First-principles data

Calculations on tetragonal Ge3InSr2Zn4 in P-4m2 with r²SCAN yield a unscreened plasma energy of free electrons of 4.49 eV, a least unscreened plasma energy over polarisations of 1.28 eV, a lowest plasmon of 13.00 eV, a sunlight absorbed by an opaque piece of 44 %, a daylight through a 10 nm film of 23 % and a width of hyperbolic range of 0.85 eV. Calculations on orthorhombic Al4HfLaNi2 in Amm2 with r²SCAN yield a unscreened plasma energy of free electrons of 3.10 eV, a least unscreened plasma energy over polarisations of 2.02 eV, a lowest plasmon of 14.79 eV, a plasmonic quality −ε1/ε2 at 633 nm of 0.03, a sunlight absorbed by an opaque piece of 44 % and a daylight through a 10 nm film of 22 %.